{"compound": "Ra2LaAsO6", "space_group": "Fm-3m, #225", "method": "PBEsol, harmonic", "PBEsol first phonon gap edge ratio (upper/lower, 1 if gapless)": 1.07, "E_ZPE from PBEsol phonons [meV per atom]": 53.0, "harmonic lattice entropy at 298 K from PBEsol phonons [J/(mol K)]": 255, "octahedral tilt mode frequency (PBEsol, negative if imaginary) [1/cm]": 125}
{"compound": "Ba2ScSbO6", "space_group": "Fm-3m", "method": "PBEsol, harmonic", "PBEsol first phonon gap edge ratio (upper/lower, 1 if gapless)": 1.13, "E_ZPE from PBEsol phonons [meV per atom]": 56.2, "harmonic lattice entropy at 298 K from PBEsol phonons [J/(mol K)]": 230, "octahedral tilt mode frequency (PBEsol, negative if imaginary) [1/cm]": 102}
{"compound": "TaV3Al12", "space_group": "P4_2/mnm, #136", "method": "PBEsol, harmonic", "PBEsol first phonon gap edge ratio (upper/lower, 1 if gapless)": 1, "E_ZPE from PBEsol phonons [meV per atom]": 50.0, "harmonic lattice entropy at 298 K from PBEsol phonons [J/(mol K)]": 346}
{"compound": "stannite Cu2CdSnS4", "space_group": "I-42m", "system": "element: Sn", "method": "PBEsol, harmonic", "PBEsol first phonon gap edge ratio (upper/lower, 1 if gapless)": 1.56, "E_ZPE from PBEsol phonons [meV per atom]": 35.0, "harmonic lattice entropy at 298 K from PBEsol phonons [J/(mol K)]": 268.0, "average Sn vibrational frequency (PBEsol) [1/cm]": 136, "mean force constant of Sn (PBEsol) [N/m]": 193, "Sn RMS thermal displacement per Cartesian direction at 0 K from PBEsol [Å]": 0.0391}
{"compound": "WIr", "space_group": "P2/m, #10", "method": "PBEsol, harmonic", "PBEsol first phonon gap edge ratio (upper/lower, 1 if gapless)": 1, "E_ZPE from PBEsol phonons [meV per atom]": 27.9, "harmonic lattice entropy at 298 K from PBEsol phonons [J/(mol K)]": 69.2}
{"compound": "B2 YCu", "method": "PBEsol, harmonic", "PBEsol first phonon gap edge ratio (upper/lower, 1 if gapless)": 1, "E_ZPE from PBEsol phonons [meV per atom]": 20.5, "harmonic lattice entropy at 298 K from PBEsol phonons [J/(mol K)]": 85.2}
{"compound": "YTa3N6", "space_group": "P2_1/m, #11", "method": "PBEsol, harmonic", "PBEsol first phonon gap edge ratio (upper/lower, 1 if gapless)": 1, "E_ZPE from PBEsol phonons [meV per atom]": 70.3, "harmonic lattice entropy at 298 K from PBEsol phonons [J/(mol K)]": 195}
{"compound": "Ti3Si2", "space_group": "P63/mmc", "method": "PBEsol, harmonic", "PBEsol first phonon gap edge ratio (upper/lower, 1 if gapless)": 1, "E_ZPE from PBEsol phonons [meV per atom]": 49.6, "harmonic lattice entropy at 298 K from PBEsol phonons [J/(mol K)]": 111.0}
{"compound": "LuCo2Tl", "space_group": "Pmma, #51", "method": "PBEsol, harmonic", "PBEsol first phonon gap edge ratio (upper/lower, 1 if gapless)": 1, "E_ZPE from PBEsol phonons [meV per atom]": 23.8, "harmonic lattice entropy at 298 K from PBEsol phonons [J/(mol K)]": 162.0}
{"compound": "Mn2CoAl2B2", "space_group": "Cmmm, #65", "method": "PBEsol, harmonic", "PBEsol first phonon gap edge ratio (upper/lower, 1 if gapless)": 1.2, "E_ZPE from PBEsol phonons [meV per atom]": 71.9, "harmonic lattice entropy at 298 K from PBEsol phonons [J/(mol K)]": 112.7, "harmonic volumetric specific heat at 298 K calculated with PBEsol [MJ/(m³·K)]": 3.24}
{"compound": "Ni5Ge3", "space_group": "C2/c, #15", "system": "element: Ge", "method": "PBEsol, harmonic", "PBEsol first phonon gap edge ratio (upper/lower, 1 if gapless)": 1, "E_ZPE from PBEsol phonons [meV per atom]": 33.8, "harmonic lattice entropy at 298 K from PBEsol phonons [J/(mol K)]": 252.8, "average Ge vibrational frequency (PBEsol) [1/cm]": 175, "mean force constant of Ge (PBEsol) [N/m]": 154, "Ge RMS thermal displacement per Cartesian direction at 0 K from PBEsol [Å]": 0.0407}
{"compound": "Zn3BeTe4", "space_group": "P-43m, #215", "system": "element: Te", "method": "PBEsol, harmonic", "PBEsol first phonon gap edge ratio (upper/lower, 1 if gapless)": 1.14, "E_ZPE from PBEsol phonons [meV per atom]": 30.2, "harmonic lattice entropy at 298 K from PBEsol phonons [J/(mol K)]": 299.2, "average Te vibrational frequency (PBEsol) [1/cm]": 115, "mean force constant of Te (PBEsol) [N/m]": 126, "Te RMS thermal displacement per Cartesian direction at 0 K from PBEsol [Å]": 0.0391}
{"compound": "Ba2InSbSe5", "space_group": "Cmc21", "method": "PBEsol, harmonic", "PBEsol first phonon gap edge ratio (upper/lower, 1 if gapless)": 1.05, "E_ZPE from PBEsol phonons [meV per atom]": 20.2, "harmonic lattice entropy at 298 K from PBEsol phonons [J/(mol K)]": 398.7}